First-principles data

RbSrBiCl6 in P-31c, no. 163 was studied in r2SCAN+rVV10, where its mean Bader charge (Rb) equals 0.88 e, its mean Bader charge (Sr) equals 1.63 e, its mean Bader charge (Bi) equals 1.77 e and its mean Bader charge (Cl) equals -0.71 e.
Within r²SCAN, L12 Pt3Zn is found to have a mean Bader charge (Pt) of -0.27 e and a mean Bader charge (Zn) of 0.82 e.